First-principles data

Compound  Symmetry  Method  Result
AgFeH4  Cmmm  rev-vdW-DF2  unit-cell volume (12 atoms) 99.94 Å³
CaCrSe4  I4_1/amd  PET-OMAD-S (machine-learned potential)  unit cell volume 650.5 Å³; number of atoms in the cell 24
Ru3Ga2Al  Cmmm  DFT-r2SCAN  cell volume (Z = 2) 160.8 Å³; volume per atom 13.40 Å³
ScCu2Ga  P4/mmm  SCAN  unit cell volume 59.45 Å³; number of atoms in the cell 4
WHfS4  P-6m2  r2SCAN+D3(BJ)  unit-cell volume (Z = 1) 119.2 Å³
BP  P6_3mc  DFT-HSE06  unit cell volume 92.56 Å³; number of formula units Z 4
Y4Ir7Ge6  Im-3m  DFT-r2SCAN  volume of the conventional unit cell 584.1 Å³; number of formula units Z 2
WAlO4  P21/c  DFT-r2SCAN  conventional cell volume (12 atoms) 121.3 Å³
Ti4Tl3InSn4  Cm  DFT-r2SCAN  unit cell volume 517.2 Å³; number of atoms in the cell 24; volume per atom 21.55 Å³
Mg2ZnO3  Cmmm  rigid-ion Morse (force field)  cell volume (24 atoms) 224.9 Å³
V4CuRe3As4  I4mm  PET-MAD-S 1.6 (machine-learned potential)  volume of the conventional unit cell (24 atoms) 349.0 Å³
LaYSb2  R-3m  DFT-PBE  unit cell volume (hexagonal axes) 388.7 Å³; number of atoms in the cell 12
NaMgVO4  Cmcm  DFT-r2SCAN  volume of the conventional unit cell 332.1 Å³; number of atoms in the cell 28
Sr3CrSbO3  P6_3/m  r2SCAN+rVV10  unit cell volume (Z = 2) 330.6 Å³
LuZnScTe4  Imma  r2SCAN+rVV10  cell volume (Z = 4) 856.0 Å³; volume per atom 30.57 Å³
Yb2Ti2O7  Fd-3m  r2SCAN+rVV10  volume of the conventional unit cell 997.0 Å³; number of formula units Z 8; volume per atom 11.33 Å³